When the (101) surface of BaVO3Cl (Pnma) (ending in Cl over Ba, from the bulk band edges) is calculated with hybrid DFT (HSE06), the conduction band minimum below the vacuum level is 4.10 eV.
We ran DFT (r2SCAN) on Sc₇O₃N₄(022̄1) (R3) and found that its E_surf is 1.79 J/m2.